PBEsol, harmonic gives Bi<sub>10</sub>In<sub>13</sub>K<sub>4</sub> (I-43m) (element: K) a top-to-bottom frequency ratio of the lowest-lying gap in the PBEsol phonon spectrum (1 when there is no gap) of 1.15, a PBEsol zero-point energy of 14.7 meV/atom, a PBEsol vibrational entropy S<sub>vib</sub> at 298 K of 1515 J/(mol K), an average K vibrational frequency (PBEsol) of 39 1/cm and a PBEsol ⟨F⟩ of K of 5 N/m.
PBEsol, harmonic predicts that Cl<sub>6</sub>RbSb (R-3) (element: Rb) has a top-to-bottom frequency ratio of the lowest-lying gap in the PBEsol phonon spectrum (1 when there is no gap) of 1.07, a PBEsol zero-point energy of 27.2 meV/atom, a PBEsol vibrational entropy S<sub>vib</sub> at 298 K of 340.8 J/(mol K), a constant-volume heat capacity at 298 K (PBEsol, harmonic approximation) of 188.0 J/(mol K) and an average Rb vibrational frequency (PBEsol) of 44 1/cm.
PBEsol, harmonic predicts that Au<sub>3</sub>Cs<sub>4</sub>I<sub>13</sub> (Im-3) (element: Cs) has a top-to-bottom frequency ratio of the lowest-lying gap in the PBEsol phonon spectrum (1 when there is no gap) of 1.4, a PBEsol zero-point energy of 11.6 meV/atom, a PBEsol vibrational entropy S<sub>vib</sub> at 298 K of 1262 J/(mol K), a constant-volume heat capacity at 298 K (PBEsol, harmonic approximation) of 492 J/(mol K), an average Cs vibrational frequency (PBEsol) of 25 1/cm and a PBEsol rms displacement of Cs along one axis at 298 K of 0.338 Å.
PBEsol, harmonic gives BiSr2Cs2As (No. 99) (element: Sr) a top-to-bottom frequency ratio of the lowest-lying gap in the PBEsol phonon spectrum (1 when there is no gap) of 1, a PBEsol zero-point energy of 14.1 meV/atom, a PBEsol vibrational entropy S<sub>vib</sub> at 298 K of 327.6 J/(mol K), a constant-volume heat capacity at 298 K (PBEsol, harmonic approximation) of 147.6 J/(mol K), an average Sr vibrational frequency (PBEsol) of 105 1/cm and a PBEsol rms displacement of Sr along one axis at 298 K of 0.140 Å.
PBEsol, harmonic gives Li<sub>4</sub>O<sub>5</sub>U (I4/m) a top-to-bottom frequency ratio of the lowest-lying gap in the PBEsol phonon spectrum (1 when there is no gap) of 1.04, a PBEsol zero-point energy of 61.8 meV/atom, a PBEsol vibrational entropy S<sub>vib</sub> at 298 K of 194 J/(mol K) and a constant-volume heat capacity at 298 K (PBEsol, harmonic approximation) of 198 J/(mol K).
PBEsol, harmonic gives Cr<sub>2</sub>O<sub>4</sub>Si (Fddd) (element: Si) a top-to-bottom frequency ratio of the lowest-lying gap in the PBEsol phonon spectrum (1 when there is no gap) of 1.38, a PBEsol zero-point energy of 81.3 meV/atom, a PBEsol vibrational entropy S<sub>vib</sub> at 298 K of 109.9 J/(mol K), a constant-volume heat capacity at 298 K (PBEsol, harmonic approximation) of 121.8 J/(mol K), an average Si vibrational frequency (PBEsol) of 560 1/cm and a PBEsol rms displacement of Si along one axis at 298 K of 0.061 Å.
PBEsol, harmonic gives GdNiO3 (R-3c) a top-to-bottom frequency ratio of the lowest-lying gap in the PBEsol phonon spectrum (1 when there is no gap) of 1.06, a PBEsol zero-point energy of 57.5 meV/atom and a PBEsol vibrational entropy S<sub>vib</sub> at 298 K of 114.5 J/(mol K).
PBEsol, harmonic predicts that Mo<sub>3</sub>NbRe<sub>3</sub> (P-6m2) has a top-to-bottom frequency ratio of the lowest-lying gap in the PBEsol phonon spectrum (1 when there is no gap) of 1, a PBEsol zero-point energy of 29.1 meV/atom and a PBEsol vibrational entropy S<sub>vib</sub> at 298 K of 238.7 J/(mol K).
PBEsol, harmonic predicts that La<sub>2</sub>O<sub>5</sub>Th (R-3m) (element: Th) has a top-to-bottom frequency ratio of the lowest-lying gap in the PBEsol phonon spectrum (1 when there is no gap) of 1, a PBEsol zero-point energy of 50.7 meV/atom, a PBEsol vibrational entropy S<sub>vib</sub> at 298 K of 196.0 J/(mol K), a constant-volume heat capacity at 298 K (PBEsol, harmonic approximation) of 168.8 J/(mol K), an average Th vibrational frequency (PBEsol) of 134 1/cm and a PBEsol rms displacement of Th along one axis at 298 K of 0.059 Å.
PBEsol, harmonic predicts that wurtzite MgS has a top-to-bottom frequency ratio of the lowest-lying gap in the PBEsol phonon spectrum (1 when there is no gap) of 1.08, a PBEsol zero-point energy of 45.0 meV/atom and a PBEsol vibrational entropy S<sub>vib</sub> at 298 K of 52.2 J/(mol K). In the lab, MgS (cubic, Fm-3m) shows a standard entropy of 50.3 J/(mol K) (298 K).
PBEsol, harmonic predicts that CuMn<sub>2</sub>NiO<sub>6</sub> (R3) has a top-to-bottom frequency ratio of the lowest-lying gap in the PBEsol phonon spectrum (1 when there is no gap) of 1.02, a PBEsol zero-point energy of 70.0 meV/atom, a PBEsol vibrational entropy S<sub>vib</sub> at 298 K of 164 J/(mol K) and a constant-volume heat capacity at 298 K (PBEsol, harmonic approximation) of 187 J/(mol K).
PBEsol, harmonic predicts that B2 YZn (Pm-3m) (at: M) has a top-to-bottom frequency ratio of the lowest-lying gap in the PBEsol phonon spectrum (1 when there is no gap) of 1, a PBEsol zero-point energy of 21.0 meV/atom, a PBEsol vibrational entropy S<sub>vib</sub> at 298 K of 84.0 J/(mol K), a constant-volume heat capacity at 298 K (PBEsol, harmonic approximation) of 48.6 J/(mol K) and a GGA-PBEsol frequency ω of the lowest phonon branch at q = M (imaginary values listed as negative) of 42 1/cm.
PBEsol, harmonic gives SnTe<sub>5</sub>Tl<sub>2</sub> (I4/mcm) (element: Tl) a top-to-bottom frequency ratio of the lowest-lying gap in the PBEsol phonon spectrum (1 when there is no gap) of 1.18, a PBEsol zero-point energy of 13.8 meV/atom, a PBEsol vibrational entropy S<sub>vib</sub> at 298 K of 448.0 J/(mol K), a constant-volume heat capacity at 298 K (PBEsol, harmonic approximation) of 196.8 J/(mol K), an average Tl vibrational frequency (PBEsol) of 36 1/cm and a PBEsol rms displacement of Tl along one axis at 298 K of 0.224 Å.
PBEsol, harmonic predicts that CaZn2 (Fd-3m) has a top-to-bottom frequency ratio of the lowest-lying gap in the PBEsol phonon spectrum (1 when there is no gap) of 1, a PBEsol zero-point energy of 23.9 meV/atom, a PBEsol vibrational entropy S<sub>vib</sub> at 298 K of 116.1 J/(mol K) and a constant-volume heat capacity at 298 K (PBEsol, harmonic approximation) of 72.3 J/(mol K). As measured, CaZn2 (Imma) has a standard entropy of 101.7 J/(mol K) (298 K).
PBEsol, harmonic gives GaH<sub>4</sub>Li (I4<sub>1</sub>/a) a top-to-bottom frequency ratio of the lowest-lying gap in the PBEsol phonon spectrum (1 when there is no gap) of 1.12, a PBEsol zero-point energy of 134.2 meV/atom and a PBEsol vibrational entropy S<sub>vib</sub> at 298 K of 88.8 J/(mol K).
PBEsol, harmonic gives S<sub>2</sub>ThY (R-3m) a top-to-bottom frequency ratio of the lowest-lying gap in the PBEsol phonon spectrum (1 when there is no gap) of 2.02, a PBEsol zero-point energy of 36.7 meV/atom, a PBEsol vibrational entropy S<sub>vib</sub> at 298 K of 124.8 J/(mol K) and a constant-volume heat capacity at 298 K (PBEsol, harmonic approximation) of 91.2 J/(mol K).
PBEsol, harmonic gives BaAgO2Cl (Fmmm) a top-to-bottom frequency ratio of the lowest-lying gap in the PBEsol phonon spectrum (1 when there is no gap) of 1.41, a PBEsol zero-point energy of 45.2 meV/atom and a PBEsol vibrational entropy S<sub>vib</sub> at 298 K of 153.0 J/(mol K).
PBEsol, harmonic predicts that Lu<sub>2</sub>O<sub>5</sub>RbSc (P-6m2) has a top-to-bottom frequency ratio of the lowest-lying gap in the PBEsol phonon spectrum (1 when there is no gap) of 1.03, a PBEsol zero-point energy of 54.2 meV/atom and a PBEsol vibrational entropy S<sub>vib</sub> at 298 K of 218.7 J/(mol K).
PBEsol, harmonic gives TiAuGa (F-43m) (element: Au) a top-to-bottom frequency ratio of the lowest-lying gap in the PBEsol phonon spectrum (1 when there is no gap) of 1.1, a PBEsol zero-point energy of 32.0 meV/atom, a PBEsol vibrational entropy S<sub>vib</sub> at 298 K of 99.0 J/(mol K), an average Au vibrational frequency (PBEsol) of 116 1/cm, a PBEsol ⟨F⟩ of Au of 193 N/m and a PBEsol rms displacement of Au along one axis at 0 K of 0.0301 Å.
PBEsol, harmonic predicts that F<sub>6</sub>Na<sub>2</sub>RbSc (R3c) has a top-to-bottom frequency ratio of the lowest-lying gap in the PBEsol phonon spectrum (1 when there is no gap) of 1.08, a PBEsol zero-point energy of 40.3 meV/atom, a PBEsol vibrational entropy S<sub>vib</sub> at 298 K of 307 J/(mol K) and a constant-volume heat capacity at 298 K (PBEsol, harmonic approximation) of 222 J/(mol K).
PBEsol, harmonic predicts that CoO<sub>2</sub>Rb (Cmcm) has a top-to-bottom frequency ratio of the lowest-lying gap in the PBEsol phonon spectrum (1 when there is no gap) of 1.18, a PBEsol zero-point energy of 53.3 meV/atom and a PBEsol vibrational entropy S<sub>vib</sub> at 298 K of 116.0 J/(mol K).
PBEsol, harmonic predicts that P<sub>4</sub>PdPt (P2<sub>1</sub>/c) has a top-to-bottom frequency ratio of the lowest-lying gap in the PBEsol phonon spectrum (1 when there is no gap) of 1.1, a PBEsol zero-point energy of 54.6 meV/atom and a PBEsol vibrational entropy S<sub>vib</sub> at 298 K of 127.2 J/(mol K).
PBEsol, harmonic predicts that NbZn<sub>2</sub> (Fd-3m) (element: Zn) has a top-to-bottom frequency ratio of the lowest-lying gap in the PBEsol phonon spectrum (1 when there is no gap) of 1, a PBEsol zero-point energy of 32.8 meV/atom, a PBEsol vibrational entropy S<sub>vib</sub> at 298 K of 93.0 J/(mol K), an average Zn vibrational frequency (PBEsol) of 181 1/cm, a PBEsol ⟨F⟩ of Zn of 141 N/m and a PBEsol rms displacement of Zn along one axis at 0 K of 0.0403 Å.
PBEsol, harmonic gives ErMgGa3 (Imma) a top-to-bottom frequency ratio of the lowest-lying gap in the PBEsol phonon spectrum (1 when there is no gap) of 1, a PBEsol zero-point energy of 27.1 meV/atom and a PBEsol vibrational entropy S<sub>vib</sub> at 298 K of 183.5 J/(mol K).